{"compound": "AsCaNa₃Sb₂Sr₂", "space_group": "Amm2, #38", "method": "PBEsol", "unit cell volume [Å³]": 515.1, "number of formula units Z": 2, "volume per atom [Å³]": 28.62}
{"compound": "Ba₅PPd", "space_group": "P2₁/m, #11", "method": "r2SCAN+rVV10", "unit-cell volume [Å³]": 659.7, "number of atoms in the cell": 14}